DFT results

When CuInHfS₄ (space group Imma) (for T = 300 K) is calculated with r2SCAN, the phononic part of the thermal conductivity for heat flow along the crystallographic a axis is 4.2 W/(m K), the lattice thermal conductivity along the b axis is 2.9 W/(m K) and the lattice thermal conductivity along [001] is 3.2 W/(m K). When YMoO₃ (space group Pnma) (temperature: 300, mass of: Y, mass: 138.9) is calculated with Boltzmann equation in r²SCAN+U, with Y's mass set to 138.9, the mean phonon Γ/ω at 300 K (r2SCAN+U BTE, atomic mass of one species altered) is 6.49 %, the coherence fraction κC/κL at 300 K (r2SCAN+U, BTE, one element's mass changed) is 28.79 %, the proportion of heat-carrying phonon scattering caused by 4-phonon interactions at 300 K (Peierls-Boltzmann equation, r2SCAN with a Hubbard U correction, one element assigned a different mass) is 26.5 % and the mean free path above which phonons carry half of the heat at 300 K (Boltzmann transport equation, r²SCAN+U, altered mass for one element) is 2.1 nm. When Pd(AsF₆)₂ (space group P1̄) is calculated with r²SCAN+rVV10, the elastic stiffness constant C11 is 47.7 GPa, the elastic stiffness constant C12 is 13.5 GPa, the elastic stiffness constant C13 is 17.2 GPa, the elastic stiffness constant C22 is 61.1 GPa, the elastic stiffness constant C23 is 20.1 GPa and the elastic stiffness constant C33 is 42.3 GPa. We ran r2SCAN on Ba₆RhAu₂In (space group R3) and found that its E_form is -0.5 eV atom⁻¹. When Cu4ZnCdGe2S2Se6 (space group Cm) is calculated with r2SCAN (remark: doubtful: the gap is so narrow that the bands may be inverted), the average electron effective mass is 0.06 m_0. We ran r²SCAN+rVV10 on a Ru(0001)/FeAl₆(111) stack and found that its ideal work of separation is 4.38 J m⁻², its minimum atom–atom distance between film and substrate is 2.38 Å and its contact potential difference (CPD) is 0.736 eV. We ran r²SCAN+rVV10 shifted to the HSE06 gap on Rb₂MgZnCl₆ (space group R3̄m) and found that its long-wavelength index of refraction is 1.72, its electronic dielectric constant is 2.94, its RI at 589 nm is 1.74, its long-wavelength birefringence is 0.005, its Δn(589 nm) is 0.005 and its Abbe number (νd) is 47. When NiSc₂B₄O₁₀ (space group P2₁/c) is calculated with r²SCAN+U, the energy above the hull (EAH) is 0.0 meV per atom and the mass density is 4.14 g/cm³. We ran HSE06 on an aluminum vacancy next to the hydrogen interstitial in wurtzite AlN (space group P6₃mc) (remark: v_Al can rearrange into a lower defect) and found that its pair binding energy (isolated defects minus complex) for Fermi level at the valence band maximum is 1.53 eV, its pair binding energy (isolated defects minus complex) for Fermi level in the middle of the gap is 4.55 eV, its pair binding energy (isolated defects minus complex) for Fermi level at the conduction band minimum is -0.13 eV and its pair binding energy (isolated defects minus complex) for neutral defects is 5.58 eV. When TiFe₄P₂ (space group P4₂/mnm) is calculated with r2SCAN, the EFG Vzz (P) is 1.64 ×10²¹ V/m² and the (Vxx − Vyy)/Vzz at the P site is 0.12. When palladium substituting for iridium in L12 TiIr₃ (space group Pm3̄m) (on 1 of 24 sublattice sites) is calculated with HSE06, the electronic density of states near the Fermi level (within about 0.4 eV) is 0.503 states/eV per atom. We ran r²SCAN+U on CdCoPu2O8 (space group Cmmm) and found that its volume is 13 Å³ per atom. We ran r2SCAN on ZrNbAlC (space group P6̄m2) and found that its volume is 16 Å³ per atom. We ran r2SCAN on AuAlS₂ (space group P6₃/mmc) and found that its single-axis rms displacement u_rms (Au, 0 K) is 0.040 Å, its single-axis rms displacement u_rms (Al, 0 K) is 0.051 Å and its single-axis rms displacement u_rms (S, 0 K) is 0.046 Å. When a vanadium interstitial in LaV₂O₆(IO₃) (space group Pbcm) (equilibrated with the crystal's decomposition phases) is calculated with r²SCAN with HSE06 band edges (remark: further charges may be stable), the charge-state +1 formation energy (EF at the VB maximum) is 3.36 eV. When Sc₂NpO₆ (space group P4₂/mnm) is calculated with HSE06, the computed smallest direct band-gap energy Eg,dir is 3.73 eV. When LuSbSe (space group I4/mmm) is calculated with r2SCAN, the E_form is -1.3 eV atom⁻¹. When AlSeCl (space group P-1) is calculated with HSE06+BSE, the Eb^exc of the direct-exciton ground state is 0.819 eV and the real part of the complex refractive index at 589 nm with excitonic effects is 2.127. We ran r²SCAN+U on farringtonite-type MgCo₂(PO₄)₂ and found that its Pugh ratio (K/G) is 2.22, its longitudinal wave speed cL is 6.34 km s⁻¹, its transverse elastic wave velocity vt is 3.37 km s⁻¹, its vm is 3.76 km s⁻¹, its Debye characteristic temperature is 485 K and its minimum lattice thermal conductivity is 1.4 W/(m K). When InGa₂BP₃Sb (space group Amm2) is calculated with PET-OMat-S (machine-learned potential), the longitudinal acoustic velocity (polycrystalline average) is 5.238 km s⁻¹, the speed of sound (shear waves, polycrystal) is 3.035 km s⁻¹ and the Debye temperature from elastic constants is 360.2 K. When a Ta₂B(001)/AlAs(100) stack is calculated with r²SCAN+rVV10 (remark: this method failed a lab check: work of separation), the ideal work of separation is 3.09 J m⁻². We ran r²SCANh on alpha-LiAlO2 (space group R-3m) and found that its computed E_gap is 8.5 eV. We ran r2SCAN on BaSr₂In₉ (space group R3̄m) and found that its imaginary part of the interband dielectric function at 0.5 eV is 132, its imaginary part of the interband dielectric function at 0.75 eV is 79, its imaginary part of the interband dielectric function at 1 eV is 53, its imaginary part of the interband dielectric function at 1.25 eV is 39, its imaginary part of the interband dielectric function at 1.5 eV is 28 and its imaginary part of the interband dielectric function at 2 eV is 19. When MnFe₂I₈ (space group C2/m) is calculated with r²SCAN+U+rVV10, the energy above the hull (EAH) is 77 meV per atom, the mass density is 4.69 g/cm³ and the SOC-corrected formation energy is -0.380 eV atom⁻¹. We ran r2SCAN on Mo₂As₃ (space group C2/m) (remark: metallic, and in good metals electrons carry most of the heat) and found that its Pugh ratio (K/G) is 1.64, its longitudinal wave speed cL is 5.33 km s⁻¹, its transverse elastic wave velocity vt is 3.09 km s⁻¹, its vm is 3.43 km s⁻¹, its Debye characteristic temperature is 394 K and its minimum lattice thermal conductivity is 0.95 W/(m K). We ran r2SCAN on Ba₂Ta₆O₁₅(SeO₃)₂ (space group C2/m) (remark: without LO-TO splitting) and found that its highest phonon wavenumber at q = 0 (without LO–TO splitting) is 1009 cm⁻¹. We ran PBEsol+DMFT on FePd2Cu (space group P4/mmm) (+1.5% uniaxial strain along [001], other dimensions held) and found that its max. long-lived d moment (PM state) is 2.891 μB and its largest equal-time local magnetic moment of any d shell is 3.012 μB. When ZrSe (space group Pnma) is calculated with r2SCAN, the elastic stiffness constant C11 is 182 GPa, the elastic stiffness constant C12 is 88.0 GPa, the elastic stiffness constant C13 is 102 GPa, the elastic stiffness constant C22 is 172 GPa, the elastic stiffness constant C23 is 64.2 GPa and the elastic stiffness constant C33 is 159 GPa. We ran r²SCAN+U on TbBiNi₂O₆ (space group R3) and found that its total magnetic moment without the 4f contribution is 0.00 μB per formula unit. We ran r²SCAN with spin–orbit coupling on Ba2HfS4 (space group I4/mmm) (remark: The undoped crystal's own electrons and holes change the coefficient by 10 μV/K or more up to 10¹⁸ per cm³ at 900 K, and the second set's often at heavier doping and lower temperature too. Those values hang on the gap, and on giving electrons and holes the same relaxation time. r2SCAN usually makes a gap too narrow. HSE06 gives these bands a gap of 1.62 eV) and found that its intrinsic charge-carrier density (ni, 600 K) is 2e+15 cm⁻³ and its intrinsic charge-carrier density (ni, 900 K) is 1.6e+17 cm⁻³. When a tellurium vacancy in Rb₅LiO₂Te (space group P4/mmm) is calculated with r²SCAN+rVV10 with HSE06 band edges (remark: further charges may be stable), the transition level ε(2+/1+) measured from the VBM is 0.56 eV and the transition level ε(2+/1+) measured down from the CBM is 1.39 eV. When a random solid solution of SrHf₀.₆₂₅Sn₀.₃₇₅O₃ (space group I4/mcm) is calculated with r2SCAN (remark: The cell didn't keep the structure that is given, since the atoms of one kind of site moved 0.32 Å together, so its values are those of a distorted form), the volume is 14 Å³ per atom.